Calculated properties

WC run on LaCoZn₃ intermetallic in Pm3̄m finished: total magnetic moment = 0.21 μB/formula unit
r2SCAN+U run on K2Fe2Cr3O9 in P-3m1 finished: total magnetic moment = 0.00 μB/formula unit
PBEsol run on Co2ZnSn in P4/mmm finished: total magnetic moment = 0.32 μB/formula unit
r2SCAN run on inverse perovskite Ba₃SiO finished: total magnetic moment = 0.00 μB/formula unit
r2SCANh run on calcium tin sulfide Ca₂SnS₄ in Pnma finished: total magnetic moment = 0.00 μB/formula unit
AM05 run on vanadium tin oxide V₃SnO₈ in Immm (remark: another spin order may be lower) finished: total magnetic moment = 3.00 μB/formula unit
PBEsol+U run on BaFeAsO6 in P312 (remark: not the ground state) finished: total magnetic moment = 2.94 μB/formula unit
PBEsol run on Ru₂CoNi intermetallic in Pmmm (remark: doubtful; another spin order may be lower) finished: total magnetic moment = 1.33 μB/formula unit
HSE06+D3 run on Zn₂P₂S₆ in C2/m finished: total magnetic moment = 0.00 μB/formula unit
PBEsol run on copper selenide Cu₃Se₂ in P4̄2₁m finished: total magnetic moment = 0.00 μB/formula unit
r2SCAN run on Ca3LaMnBi5 in P4mm finished: total magnetic moment = 0.56 μB/formula unit
r2SCAN run on calcium hafnium nitride Ca₆Hf₁₃N₁₉ in R3̄ finished: total magnetic moment = 0.00 μB/formula unit
r2SCAN+U run on barium tungsten oxide BaW₂O₆ in C2/m (remark: the magnetic order is undecided) finished: total magnetic moment = 2.00 μB/formula unit
r2SCAN+rVV10 run on thallium strontium bismuth telluride Tl₃SrBiTe₄ in Cm finished: total magnetic moment = 0.00 μB/formula unit
r2SCAN+U+rVV10 run on bismuth nickel oxide BiNi₃O₆ in Pc (remark: the magnetic order is undecided) finished: total magnetic moment = 1.0 μB/formula unit
r2SCAN+rVV10 run on CsAgC4Cl2 in Pm finished: total magnetic moment = 0.00 μB/formula unit
r2SCAN run on HfTa₃Ni₃Al₅ intermetallic in Cm (remark: the magnetic order is undecided) finished: total magnetic moment = 2.16 μB/formula unit
r2SCAN+rVV10 run on Rb3Sb2I6Br3 in P-3m1 finished: total magnetic moment = 0.00 μB/formula unit
PBEsol run on SrCaHfRuO₆ in I4̄ (remark: another spin order may be lower) finished: total magnetic moment = 2.0 μB/formula unit
HSE06 run on FeZn₁₂ intermetallic in Im3̄ (remark: another spin order may be lower) finished: total magnetic moment = 2.80 μB/formula unit
HSE06 run on Ag₂Cd₂P₃S₉ in C2 finished: total magnetic moment = 0.00 μB/formula unit
r2SCAN run on Heusler Co₂MnSi in Fm3̄m finished: total magnetic moment = 5.0 μB/formula unit
rVV10 run on MnAs₂F₁₂ in P1̄ (remark: other calculations of this phase find no net moment) finished: total magnetic moment = 5.00 μB/formula unit
r2SCAN run on Y3Fe2Cd in P4/mmm (remark: doubtful: it relaxed to a cell whose proportions differ from the given one's by over 8%; another spin order may be lower) finished: total magnetic moment = 3.47 μB/formula unit